DFT results

r2SCAN+SOC gives holes in fergusonite YNbO4 (space group #15) a Seebeck coefficient S at room temperature and doping concentration 1e+18 cm⁻³ of 622 μV K⁻¹, a Seebeck coefficient S at room temperature and doping concentration 1e+19 cm⁻³ of 424 μV K⁻¹, a Seebeck coefficient S at room temperature and doping concentration 1e+20 cm⁻³ of 235 μV K⁻¹ and a Seebeck coefficient S at room temperature and doping concentration 1e+21 cm⁻³ of 99 μV K⁻¹. HSE06+SOC gives electrons in Ba5Sb3F (space group I4/mcm) a Seebeck coefficient S at room temperature and doping concentration 1e+18 cm⁻³ of -411 μV K⁻¹, a Seebeck coefficient S at room temperature and doping concentration 1e+19 cm⁻³ of -235 μV K⁻¹, a Seebeck coefficient S at room temperature and doping concentration 1e+20 cm⁻³ of -126 μV K⁻¹ and a Seebeck coefficient S at room temperature and doping concentration 1e+21 cm⁻³ of -37 μV K⁻¹. r2SCAN+SOC predicts that electrons in Bi3 In5 S12 (space group #12) has a Seebeck coefficient S at room temperature and doping concentration 1e+18 cm⁻³ of -549 μV K⁻¹, a Seebeck coefficient S at room temperature and doping concentration 1e+19 cm⁻³ of -353 μV K⁻¹, a Seebeck coefficient S at room temperature and doping concentration 1e+20 cm⁻³ of -168 μV K⁻¹ and a Seebeck coefficient S at room temperature and doping concentration 1e+21 cm⁻³ of -40 μV K⁻¹. r2SCAN+SOC predicts that electrons in sodalite-type Ca4Al6O13 has a Seebeck coefficient S at room temperature and doping concentration 1e+18 cm⁻³ of -399 μV K⁻¹, a Seebeck coefficient S at room temperature and doping concentration 1e+19 cm⁻³ of -208 μV K⁻¹ and a Seebeck coefficient S at room temperature and doping concentration 1e+20 cm⁻³ of -66 μV K⁻¹. r2SCAN+SOC predicts that electrons in C10H18CaO5 (space group #2) (remark: The electrons are so heavy that they may hop rather than move in bands, which the calculation assumes) has a Seebeck coefficient S at room temperature and doping concentration 1e+18 cm⁻³ of -713 μV K⁻¹, a Seebeck coefficient S at room temperature and doping concentration 1e+19 cm⁻³ of -515 μV K⁻¹, a Seebeck coefficient S at room temperature and doping concentration 1e+20 cm⁻³ of -316 μV K⁻¹ and a Seebeck coefficient S at room temperature and doping concentration 1e+21 cm⁻³ of -118 μV K⁻¹. r2SCAN+SOC predicts that holes in Dy1 Rh3 Si2 (space group #191) (remark: The undoped crystal's own electrons and holes change the coefficient by 10 μV/K or more up to 10²¹ per cm³ at 300 K, up to 10²¹ at 600 K and up to 10²¹ at 900 K, and the second set's often at heavier doping and lower temperature too. Those values, of which some even have their sign reversed, hang on the overlap, and on giving electrons and holes the same relaxation time) has a Seebeck coefficient S at room temperature and doping concentration 1e+18 cm⁻³ of -3 μV K⁻¹, a Seebeck coefficient S at room temperature and doping concentration 1e+19 cm⁻³ of -3 μV K⁻¹, a Seebeck coefficient S at room temperature and doping concentration 1e+20 cm⁻³ of -2 μV K⁻¹ and a Seebeck coefficient S at room temperature and doping concentration 1e+21 cm⁻³ of 0 μV K⁻¹. HSE06+SOC gives electrons in Cu3 S3 Se1 V1 (space group #160) a Seebeck coefficient S at room temperature and doping concentration 1e+18 cm⁻³ of -677 μV K⁻¹, a Seebeck coefficient S at room temperature and doping concentration 1e+19 cm⁻³ of -479 μV K⁻¹, a Seebeck coefficient S at room temperature and doping concentration 1e+20 cm⁻³ of -286 μV K⁻¹ and a Seebeck coefficient S at room temperature and doping concentration 1e+21 cm⁻³ of -122 μV K⁻¹. r2SCAN+SOC gives holes in Ge4 S1 Te3 (space group #13) (remark: The undoped crystal's own electrons and holes change the coefficient by 10 μV/K or more up to 10¹⁸ per cm³ at 600 K and up to 10¹⁹ at 900 K, and the second set's often at heavier doping and lower temperature too. Those values hang on the gap, and on giving electrons and holes the same relaxation time. r2SCAN usually makes a gap too narrow. HSE06 gives these bands a gap of 0.65 eV) a Seebeck coefficient S at room temperature and doping concentration 1e+18 cm⁻³ of 313 μV K⁻¹, a Seebeck coefficient S at room temperature and doping concentration 1e+19 cm⁻³ of 160 μV K⁻¹, a Seebeck coefficient S at room temperature and doping concentration 1e+20 cm⁻³ of 106 μV K⁻¹ and a Seebeck coefficient S at room temperature and doping concentration 1e+21 cm⁻³ of 39 μV K⁻¹. HSE06+SOC predicts that electrons in monoclinic GeP has a Seebeck coefficient S at room temperature and doping concentration 1e+18 cm⁻³ of -490 μV K⁻¹, a Seebeck coefficient S at room temperature and doping concentration 1e+19 cm⁻³ of -300 μV K⁻¹, a Seebeck coefficient S at room temperature and doping concentration 1e+20 cm⁻³ of -156 μV K⁻¹ and a Seebeck coefficient S at room temperature and doping concentration 1e+21 cm⁻³ of -58 μV K⁻¹. r2SCAN+SOC gives electrons in α-ZrW2O8 a Seebeck coefficient S at room temperature and doping concentration 1e+18 cm⁻³ of -732 μV K⁻¹, a Seebeck coefficient S at room temperature and doping concentration 1e+19 cm⁻³ of -534 μV K⁻¹, a Seebeck coefficient S at room temperature and doping concentration 1e+20 cm⁻³ of -335 μV K⁻¹ and a Seebeck coefficient S at room temperature and doping concentration 1e+21 cm⁻³ of -132 μV K⁻¹. r2SCAN+SOC gives electrons in Ag5BiF8 (space group I-4m2) a Seebeck coefficient S at room temperature and doping concentration 1e+18 cm⁻³ of -590 μV K⁻¹, a Seebeck coefficient S at room temperature and doping concentration 1e+19 cm⁻³ of -392 μV K⁻¹, a Seebeck coefficient S at room temperature and doping concentration 1e+20 cm⁻³ of -197 μV K⁻¹ and a Seebeck coefficient S at room temperature and doping concentration 1e+21 cm⁻³ of -49 μV K⁻¹. r2SCAN+SOC gives holes in Hf2Se3S3 (space group Pm) (remark: The undoped crystal's own electrons and holes change the coefficient by 10 μV/K or more up to 10¹⁸ per cm³ at 600 K and up to 10¹⁹ at 900 K, and the second set's often at heavier doping and lower temperature too. Those values hang on the gap, and on giving electrons and holes the same relaxation time. r2SCAN usually makes a gap too narrow. HSE06 gives these bands a gap of 1.21 eV) a Seebeck coefficient S at room temperature and doping concentration 1e+18 cm⁻³ of 484 μV K⁻¹, a Seebeck coefficient S at room temperature and doping concentration 1e+19 cm⁻³ of 290 μV K⁻¹, a Seebeck coefficient S at room temperature and doping concentration 1e+20 cm⁻³ of 115 μV K⁻¹ and a Seebeck coefficient S at room temperature and doping concentration 1e+21 cm⁻³ of 22 μV K⁻¹. HSE06+SOC predicts that holes in Ba3 Mg2 Sb4 (space group #12) has a Seebeck coefficient S at room temperature and doping concentration 1e+18 cm⁻³ of -16 μV K⁻¹, a Seebeck coefficient S at room temperature and doping concentration 1e+19 cm⁻³ of 3 μV K⁻¹ and a Seebeck coefficient S at room temperature and doping concentration 1e+20 cm⁻³ of 74 μV K⁻¹. r2SCAN+SOC gives holes in Ba2 Se1 Te1 (space group #166) a Seebeck coefficient S at room temperature and doping concentration 1e+18 cm⁻³ of 438 μV K⁻¹, a Seebeck coefficient S at room temperature and doping concentration 1e+19 cm⁻³ of 251 μV K⁻¹, a Seebeck coefficient S at room temperature and doping concentration 1e+20 cm⁻³ of 119 μV K⁻¹ and a Seebeck coefficient S at room temperature and doping concentration 1e+21 cm⁻³ of 51 μV K⁻¹. r2SCAN+SOC gives holes in MoO3 (space group Cmcm) a Seebeck coefficient S at room temperature and doping concentration 1e+18 cm⁻³ of 726 μV K⁻¹, a Seebeck coefficient S at room temperature and doping concentration 1e+19 cm⁻³ of 528 μV K⁻¹, a Seebeck coefficient S at room temperature and doping concentration 1e+20 cm⁻³ of 330 μV K⁻¹ and a Seebeck coefficient S at room temperature and doping concentration 1e+21 cm⁻³ of 136 μV K⁻¹. r2SCAN+SOC predicts that electrons in Ag2 Al1 In1 O4 (space group #164) (remark: The undoped crystal's own electrons and holes change the coefficient by 10 μV/K or more up to 10¹⁸ per cm³ at 900 K, and the second set's often at heavier doping and lower temperature too. Those values hang on the gap, and on giving electrons and holes the same relaxation time. r2SCAN usually makes a gap too narrow. HSE06 gives these bands a gap of 2.03 eV) has a Seebeck coefficient S at room temperature and doping concentration 1e+18 cm⁻³ of -376 μV K⁻¹, a Seebeck coefficient S at room temperature and doping concentration 1e+19 cm⁻³ of -188 μV K⁻¹ and a Seebeck coefficient S at room temperature and doping concentration 1e+20 cm⁻³ of -57 μV K⁻¹.